First-principles data

Q: What does GGA-PBEsol give for cubic Au3TaSe4 (space group P-43m) (remark: doubtful: two programs disagree under PBEsol)?
A: The αV/3 (300 K) is 8.479 ppm/K and the Grüneisen constant γ at room temperature is 0.610.